Calculated properties

monoclinic UTh2La3N6 in C2/m
functional: r²SCAN
unscreened plasma frequency: 2.55 eV
RMS Fermi velocity: 3.56 ×10⁵ m/s
bulk resistivity × electron mean free path: 29.0 ×10⁻¹⁶ Ω m²
lowest free-carrier plasma energy: 2.27 eV
Drude plasma energy (maximum over directions): 2.78 eV
ρ0λ along the best axis: 25.5 ×10⁻¹⁶ Ω m²

cubic YLa7 in Fm-3m
functional: r²SCAN
unscreened plasma frequency: 3.19 eV
RMS Fermi velocity: 2.85 ×10⁵ m/s
bulk resistivity × electron mean free path: 15.2 ×10⁻¹⁶ Ω m²